First-principles data

monoclinic BaPdP2O7 [C2/c] by r2SCAN+rVV10 → total magnetic moment per formula unit 0.00 μB
monoclinic Ru4Rh3Co [Pm] by GGA-PBEsol (remark: another spin order may be lower) → total magnetic moment per formula unit 1.69 μB
tetragonal SRO [I4/mcm] by GGA-PBE → total magnetic moment per formula unit 1.89 μB
rhombohedral TlGa12As13 [R3] by r²SCAN → total magnetic moment per formula unit 0.00 μB
tetragonal Mg2NiIr [P4/mmm] by r²SCAN → total magnetic moment per formula unit 0.00 μB
monoclinic Ag2CdSnSe2S2 [Pc] by r2SCAN+rVV10 → total magnetic moment per formula unit 0.00 μB
La3Fe2P2N3 [I4/mmm] by r²SCAN → total magnetic moment per formula unit 0.00 μB
monoclinic CaVF4 [C2/c] by r2SCAN+U → total magnetic moment per formula unit 3.0 μB
hexagonal Fe3InSn2 [P6/mmm] by GGA-PBEsol (remark: not the ground state) → total magnetic moment per formula unit 5.16 μB
monoclinic Ba8In8O19 [Cm] by r²SCAN → total magnetic moment per formula unit 0.00 μB
tetragonal TiSn2O6 [P-421m] by r²SCAN → total magnetic moment per formula unit 0.00 μB
monoclinic BiCuTe [C2/m] by r2SCAN+rVV10 → total magnetic moment per formula unit 0.00 μB
hexagonal MnAl2 [P6/mmm] by HISS (remark: not the ground state) → total magnetic moment per formula unit 3.87 μB
tetragonal Ni3Fe [I4/mmm] by GGA-PBEsol → total magnetic moment per formula unit 4.66 μB
orthorhombic K2CuP [Cmcm] by r²SCAN → total magnetic moment per formula unit 0.00 μB
Ca7Mn3F20 [P2/m] by r2SCAN+U → total magnetic moment per formula unit 0.00 μB